Computed values

[r2SCAN+rVV10] Cd2ClFH2O2 (010) surface in Pmc21, against: Si: surface semilocal ionisation energy = 7.39 eV, surface semilocal electron affinity = 4.32 eV
[r2SCAN+rVV10] silver tungsten sulfide in I-42m, elements: metals: energy of the cheapest swap of two unlike atoms = 2.74 eV
[DFT (r2SCAN)] Pd3PtSn in Pnma: mean interband ε2 from 800 to 2500 nm = 57
[r2SCAN, against HSE06's band edges] indium sulfide in I41/amd, Si_{S}: defect's donor level, below the conduction-band bottom = 0.24 eV
[DFT (r2SCAN)] CaN3Ti2 in Immm: elastic constant (C11) = 267 GPa, elastic constant (C12) = 89.6 GPa, elastic constant (C13) = 91.8 GPa, elastic constant (C22) = 399 GPa, elastic constant (C23) = 130 GPa, elastic constant (C33) = 372 GPa
[r2SCAN+rVV10] C18H14CuN8 in P-1: field gradient Vzz (Cu) = -14.0 ×10²¹ V/m², field gradient's asymmetry (Cu) = 0.31, quadrupole coupling size (Cu) = 74.2 MHz, highest NQR line (Cu) = 37.7 MHz
[DFT (r2SCAN)] β-silicon nitride (10-10) surface (remark: may be polar): surface energy = 2.62 J/m2 [measured: Si3N4 (phase not stated): mean surface energy = 1.8 J/m² (clean powder)]
[DFT (r2SCAN)] TaRhNi2 in Amm2, neutral Ni vacancy (site 2 of 3), 32-atom cell: mean outward shift of the defect site's first shell of neighbours = -0.014 Å, largest shift of a host atom = 0.048 Å
[hybrid DFT (HSE06)] AlBNP in Pmm2: density of states within about 0.2 eV of the Fermi level = 0.138 states/eV per atom
[DFT (r2SCAN)] TiTaPd6 in P4/mmm: largest spin moment within a sphere = 0.76 μB
[hybrid DFT (HSE06)] Al2Ba2CuF14Mn in C2/c: calculated least direct gap = 4.28 eV
[DFT (r2SCAN)] LaRh2Zn9 in I41/amd: nearest neighbours (Rh–Zn) = 2.57 Å, nearest neighbours (La–Zn) = 3.31 Å
[SOGGA11] Co11NiRu2Zn2 in I4/mmm, biaxially strained by +1% in the (001) plane: density of states within about 0.4 eV of the Fermi level = 1.657 states/eV per atom, spin polarisation near the Fermi level = -22.66 %, largest spin moment on one atom = 1.380 μB
[r2SCAN+rVV10] Im-3m Cr(100) on Fm-3m CaS(100) (remark: this method failed a lab check: work of separation): work of separation = 0.725 J/m²
[DFT (r2SCAN)] AuMnSe2 in P63/mmc: density = 7.28 g/cm³, energy above competing phases = 53 meV/atom, cohesive energy = 3.41 eV/atom, states at Fermi level = 0.33 per eV per atom
[r2SCAN+rVV10] Cl6Rb2Sr in C2/m: electron density of states mass = 23 m_e, effective density of conduction states at 300 K = 2.8e+21 per cm³, distance to the next conduction band = 2.35 eV, hole mass = 8.6 m_e, hole density of states mass = 11 m_e, effective density of valence states at 300 K = 8.7e+20 per cm³